Calculated properties

Q: What does r2SCAN+rVV10 give for Ru3VRb2As4 in P42/mcm, No. 132 (non-spin-polarized)?
A: The density is 6.19 g/cm³, the cohesive energy is 4.31 eV/atom and the states at Fermi level is 0.915 per eV per atom.

Task: estimate the r2SCAN meta-GGA result for SrBaO2 in P4/mmm, No. 123.
Answer: density 5.51 g/cm³, energy above competing phases 30 meV/atom and cohesive energy 5.22 eV/atom

Task: estimate the r2SCAN meta-GGA result for La2BaS4 in Cc, No. 9.
Answer: density 5.01 g/cm³, energy above competing phases 17 meV/atom and cohesive energy 5.60 eV/atom
When La2BaS4 (Th3P4 type, I-43d) is measured, the density is 5.09 g/cm³ (X-ray density).

Q: What does r2SCAN meta-GGA give for ZnZr5Mg4 in P4mm, No. 99?
A: The density is 4.69 g/cm³, the energy above competing phases is -5 meV/atom, the cohesive energy is 3.75 eV/atom and the states at Fermi level is 0.61 per eV per atom.

Q: What does r2SCAN+U give for MnBiBa3F5 in R-3m, No. 166?
A: The density is 5.57 g/cm³ and the energy above competing phases is 29 meV/atom.

Task: estimate the r2SCAN meta-GGA result for HoAu2Si2 in I4/mmm.
Answer: density 11.23 g/cm³, energy above competing phases 11 meV/atom and states at Fermi level 0.23 per eV per atom

Q: What does DFT (PBE) give for OsLaP in P4/nmm, No. 129?
A: The density is 8.89 g/cm³, the energy above competing phases is 246 meV/atom, the cohesive energy is 6.19 eV/atom and the states at Fermi level is 0.21 per eV per atom.

Q: What does DFT (PBEsol) give for TaSnLaO6 in P321, No. 150?
A: The density is 7.31 g/cm³.

Task: estimate the r2SCAN meta-GGA result for ZnKSb in P213, No. 198.
Answer: density 3.95 g/cm³, energy above competing phases 107 meV/atom and cohesive energy 2.04 eV/atom

Task: estimate the r2SCAN meta-GGA result for delafossite YCuO2 in R-3m.
Answer: density 5.00 g/cm³, energy above competing phases 18 meV/atom and cohesive energy 6.02 eV/atom

Task: estimate the r2SCAN meta-GGA result for CuZn3 in R-3m.
Answer: density 8.11 g/cm³, energy above competing phases 75 meV/atom, cohesive energy 2.09 eV/atom and states at Fermi level 0.24 per eV per atom

Task: estimate the r2SCAN+rVV10 result for RbAuCrO4 in Cmcm.
Answer: density 5.28 g/cm³, energy above competing phases 126 meV/atom and cohesive energy 4.34 eV/atom

Q: What does r2SCAN meta-GGA give for cubic antiperovskite lithium oxide bromide?
A: The density is 3.14 g/cm³, the energy above competing phases is 40 meV/atom and the cohesive energy is 3.63 eV/atom.

Task: estimate the r2SCAN+U result for double perovskite CrFeLa2O6 in P21/c, No. 14.
Answer: density 6.65 g/cm³ and energy above competing phases 8 meV/atom

Q: What does r2SCAN+U give for NaLiCrO3 in Fddd?
A: The density is 3.82 g/cm³ and the energy above competing phases is 62 meV/atom.

Q: What does r2SCAN meta-GGA give for Zn2Ni7Li3B6 in C222, No. 21?
A: The density is 5.89 g/cm³, the cohesive energy is 4.61 eV/atom and the states at Fermi level is 0.263 per eV per atom.